First-principles data

crystal, space group, method, result
WNi₂ intermetallic, "Cmcm, No. 63", r2SCAN, unit cell volume 145.1 Å³; number of formula units Z 4
ClHgI₃In₂Pb, "Cm, No. 8", PET-OMat-S+D3(BJ) (machine-learned potential), unit cell volume (Z = 2) 557.3 Å³
beta-brass (CuZn), "Pm3̄m, No. 221", PBE, unit cell volume 26.04 Å³; number of atoms in the cell 2
AsSb₂Te, "C2/m, No. 12", r2SCAN, unit cell volume 892.0 Å³; number of atoms in the cell 32
CsIr₄Ga₂Sn₂ intermetallic, "I4/mmm, No. 139", r2SCAN, unit cell volume (Z = 2) 392.6 Å³; volume per atom 21.81 Å³
YIrIn intermetallic, "P6̄2m, No. 189", r2SCAN, unit cell volume 191.2 Å³; number of formula units Z 3
CdLiBi intermetallic, "P4/nmm, No. 129", PET-OMat-S (machine-learned potential), unit cell volume 144.9 Å³; number of atoms in the cell 6; volume per atom 24.14 Å³
SnIn₂ intermetallic, "Fm3̄m, No. 225", SevenNet-0 (machine-learned potential), unit cell volume 382.8 Å³; number of atoms in the cell 12
Sr2CuPdAl6, Amm2, HSE06, unit cell volume (Z = 2) 413.6 Å³; volume per atom 20.68 Å³
Ba₃BrCrTe₄, "I4/mcm, No. 140", PBE, unit cell volume 1311 Å³; number of formula units Z 4; volume per atom 36.41 Å³
CoCu intermetallic, "P6̄m2, No. 187", PBEsol, unit cell volume 21.73 Å³; number of atoms in the cell 2
AsOsTe, "P2₁, No. 4", r2SCAN, unit cell volume 241.2 Å³; number of atoms in the cell 12
calcium aluminum selenide (Ca₂Al₃Se₆), "C2/m, No. 12", LDA, unit cell volume 487.2 Å³; number of formula units Z 2
ordered Zn₀.₂₅Cd₀.₇₅Se, "P4̄3m, No. 215", PBE, unit cell volume 223.5 Å³; number of atoms in the cell 8
MgInAlSe4, I-4, PBEsol, unit cell volume 373.9 Å³; number of formula units Z 2; volume per atom 26.71 Å³
hafnium iridium silicide (Hf₃Ir₄Si₄), "Immm, No. 71", vdW-DF2, unit cell volume 369.4 Å³; number of atoms in the cell 22; volume per atom 16.79 Å³
AgAs₄BrO₆, "R3m, No. 160", rev-vdW-DF2, "unit cell volume (hexagonal axes, Z = 3) 633.6 Å³; volume per atom 17.60 Å³"
rubidium thallium gold telluride (RbTlAu₂Te₂), "C2/m, No. 12", PET-MAD-S 1.6 (machine-learned potential), unit cell volume (Z = 2) 383.0 Å³; volume per atom 31.92 Å³
AsS₃₆Ti₁₉, "P3̄m1, No. 164", r2SCAN, unit cell volume (Z = 1) 1093 Å³
silicon, -, N12, unit cell volume (8 atoms) 154.1 Å³
PdNiSi2, P21/m, PBEsol, unit cell volume (8 atoms) 105.9 Å³
YFeCoB2, I-4m2, r2SCAN, unit cell volume 120.0 Å³; number of formula units Z 2; volume per atom 12.00 Å³
BeSSe₃Zn₃, "Cm, No. 8", r2SCAN, unit cell volume 327.9 Å³; number of atoms in the cell 16
ordered Sn₀.₁Si₀.₄Ge₀.₅, "I4̄, No. 82", LDA, unit cell volume 434.2 Å³; number of atoms in the cell 20; volume per atom 21.71 Å³